DFT results

[r2SCAN+rVV10 shifted to the HSE06 gap] Np2TlK3S6 (No. 12): calculated absorption onset energy minus bandgap = 0.22 eV, energy at which direct absorption first reaches 10 per micrometre = 3.01 eV, direct-transition absorption coefficient α(589 nm) = 5.4 per μm, ideal solar cell efficiency η (thickness L = 0.5 μm, direct absorption) = 25.3 %
[r2SCAN] Ga2Cu4MnSc (No. 123): stiffness matrix element C11 = 214 GPa, stiffness matrix element C12 = 42.8 GPa, stiffness matrix element C13 = 107 GPa, stiffness matrix element C33 = 146 GPa, stiffness matrix element C44 = 79.6 GPa, stiffness matrix element C66 = 19.4 GPa